First-principles data

orthorhombic MgNiPd3Ag4 in Imm2 / EAM (force field) / conventional cell volume: 291.0 Å³ / number of formula units Z: 2
rock salt thallium monobromide / DFT (PBEsol) / conventional cell volume (8 atoms): 282.2 Å³
Sr3HfO5 in C2 / DFT (r2SCAN) / conventional cell volume (Z = 4): 572.4 Å³ / volume per atom: 15.90 Å³
tetragonal EuPt2Si2 in P4/nmm / DFT (r2SCAN) / conventional cell volume (10 atoms): 178.0 Å³
hexagonal BaSrAu10 in P6/mmm / PET-MAD-S 1.6 (machine-learned potential) / conventional cell volume (12 atoms): 263.1 Å³ / volume per atom: 21.92 Å³
wurtzite zinc monoselenide in P63mc / optB88-vdW / conventional cell volume (4 atoms): 93.97 Å³
cubic Zn16PoS15 in I-43m / DFT (r2SCAN) / conventional cell volume: 1292 Å³ / number of atoms in the cell: 64
cubic Cd4B6O13 in I-43m / r2SCAN+rVV10 / conventional cell volume (Z = 2): 472.4 Å³
rhombohedral MgZn3O4 in R3m / SevenNet-0 (machine-learned potential) / conventional cell volume (hexagonal axes): 297.2 Å³ / number of atoms in the cell: 24
hexagonal VMoSi in P-62m / BEEF-vdW / conventional cell volume: 127.6 Å³ / number of atoms in the cell: 9
monoclinic K2MgGeS4 in C2 / DFT (PBEsol) / conventional cell volume (16 atoms): 412.0 Å³ / volume per atom: 25.75 Å³
ZrPtZn in P-62m / hybrid DFT (HSE06) / conventional cell volume: 156.7 Å³ / number of atoms in the cell: 9
monoclinic Zn15SiO16 in Cm / B3LYP / conventional cell volume: 794.2 Å³ / number of formula units Z: 2
hexagonal Fe2BP3O12 in P63/m / B3LYP / conventional cell volume: 432.0 Å³ / number of atoms in the cell: 36 / volume per atom: 12.00 Å³
B3C26N3 in R3m / r2SCAN+D4 / conventional cell volume (hexagonal axes): 847.7 Å³ / number of formula units Z: 3
CoNiSi4 in P4/mmm / DFT (PBEsol) / conventional cell volume (Z = 1): 75.78 Å³ / volume per atom: 12.63 Å³
orthorhombic BaSrMg2In6 in C222 / DFT (PBEsol) / conventional cell volume: 557.7 Å³ / number of atoms in the cell: 20
cubic BaTaO3 in Pm-3m / DFT (PBEsol) / conventional cell volume (Z = 1): 68.06 Å³
rhombohedral MgMnZr2O6 in R3 / r2SCAN+U / conventional cell volume (hexagonal axes): 358.5 Å³ / number of formula units Z: 3
Pt3Cu5 in P4mm / DFT (r2SCAN) / conventional cell volume (8 atoms): 104.4 Å³
RbWF6 in R-3 / r2SCAN+rVV10 / conventional cell volume (hexagonal axes): 363.1 Å³ / number of atoms in the cell: 24
monoclinic YAl3N4 in C2/m / MACE-MPA-0 (machine-learned potential) / conventional cell volume: 169.0 Å³ / number of formula units Z: 2
orthorhombic Pd5As3 in Imm2 / r2SCAN+rVV10 / conventional cell volume: 262.9 Å³ / number of formula units Z: 2
tetragonal FeNiIrZn in I-4m2 / DFT (r2SCAN) / conventional cell volume (Z = 2): 101.1 Å³
Bi2SiO5 in C2/c / hybrid DFT (HSE06) / conventional cell volume: 446.7 Å³ / number of atoms in the cell: 32
tetragonal SrPd2As4 in I4/mmm / DFT (PBEsol) / conventional cell volume (Z = 2): 317.8 Å³
monoclinic Ni2AgAu in P2/m / DFT (PBEsol) / conventional cell volume (4 atoms): 55.00 Å³ / volume per atom: 13.75 Å³
hexagonal YCo3Pt2 in P6/mmm / DFT (r2SCAN) / conventional cell volume: 93.78 Å³ / number of formula units Z: 1
RbSiF5 in I4/mmm / r2SCAN+rVV10 / conventional cell volume (28 atoms): 406.6 Å³
tetragonal Hf2NbRu2Cu in P4mm / DFT (r2SCAN) / conventional cell volume (Z = 1): 98.05 Å³ / volume per atom: 16.34 Å³
monoclinic Mg3Be4Te7 in C2 / DFT (r2SCAN) / conventional cell volume (Z = 2): 755.4 Å³
NaSnVO4 in Pmc21 / PBE+U / conventional cell volume: 170.5 Å³ / number of formula units Z: 2